Simulation summary

Crystal & Symmetry & Method & Result \\
\hline
monoclinic Hf3Pt2Se10 & C2/m & r²SCAN+D3(BJ) & cell volume V 723.7 Å³; number of formula units Z 2; volume per atom 24.12 Å³ \\
GaNbO4 & C2/m & r2SCAN & cell volume V 298.7 Å³; number of atoms in the cell 24 \\
In2GaAs3 & P-4m2 & HSE06 & unit-cell volume 318.8 Å³; number of formula units Z 2 \\
TaSn & P213 & HSE06 & conventional cell volume 158.2 Å³; number of atoms in the cell 8; volume per atom 19.77 Å³ \\
orthorhombic Y3AuO & Cmcm & r2SCAN & unit-cell volume 425.0 Å³; number of atoms in the cell 20 \\
monoclinic Y15RuO16(O2)8 & Cm & r2SCAN & unit-cell volume (Z = 2) 1230 Å³ \\
orthorhombic Ti4CdCu & Pmmn & r2SCAN & conventional cell volume 200.1 Å³; number of atoms in the cell 12 \\
monoclinic Y4Li4Se3STe4 & Pm & r2SCAN & unit-cell volume 421.7 Å³; number of formula units Z 1 \\
monoclinic BaRh2(SeO3)4 & P2/c & r2SCAN & unit cell volume 552.1 Å³; number of formula units Z 2 \\
hexagonal Tl2NbS2 & P63/mmc & vdW-DF-cx & unit cell volume 229.5 Å³; number of atoms in the cell 10 \\
tetragonal ordered Sn0.25Si0.25Ge0.5 & P-4m2 & PET-OMAD-S (machine-learned potential) & volume of the conventional unit cell 98.54 Å³; number of atoms in the cell 4 \\
NiFe & R-3m & PBE & unit cell volume (hexagonal axes) 67.98 Å³; number of atoms in the cell 6; volume per atom 11.33 Å³ \\
BaSrZrTiO6 & F-43m & MACE-MPA-0+D3(BJ) (machine-learned potential) & cell volume V 543.7 Å³; number of formula units Z 4; volume per atom 13.59 Å³ \\
tetragonal Au5NiAs & P4/mmm & vdW-DF3-opt1 & cell volume V 122.2 Å³; number of atoms in the cell 7 \\
Ti5Si3C & P63/mcm & r2SCAN & unit cell volume 247.9 Å³; number of atoms in the cell 18; volume per atom 13.77 Å³ \\
tetragonal SiTe4O4F20 & I-4 & r²SCAN+rVV10 & volume of the conventional unit cell 908.3 Å³; number of formula units Z 2; volume per atom 15.66 Å³ \\
hexagonal Mg6CrN5 & P63/mcm & r2SCAN & volume of the conventional unit cell (Z = 2) 296.4 Å³; volume per atom 12.35 Å³ \\
Ti2WNbSi4 & Pmm2 & vdW-DF-C09 & volume of the unit cell 119.4 Å³; number of formula units Z 1; volume per atom 14.93 Å³ \\
tetragonal ordered W0.5Mo0.5O3 & P4cc & PET-OMat-S (machine-learned potential) & volume of the conventional unit cell (16 atoms) 225.4 Å³ \\
tetragonal Sr2MnPd3Sb4 & P-4m2 & r2SCAN & cell volume V 237.7 Å³; number of atoms in the cell 10; volume per atom 23.77 Å³ \\
tetragonal PrAuAl3 & I4mm & PET-OMat-S (machine-learned potential) & unit-cell volume (Z = 2) 206.7 Å³ \\
tetragonal In5AlAs6 & P-4m2 & LDA & unit cell volume 320.2 Å³; number of atoms in the cell 12; volume per atom 26.68 Å³ \\
rhombohedral Pb4SeTe3 & R-3m & r2SCAN & conventional cell volume (hexagonal axes) 802.7 Å³; number of formula units Z 3 \\
CaCu3O4 & Pm-3n & r2SCAN & conventional cell volume 171.0 Å³; number of atoms in the cell 16 \\